Simulation summary

SrY2H6 in P-3m1
functional: DFT (r2SCAN)
first-step weight loss due to H2 release: 0.74 %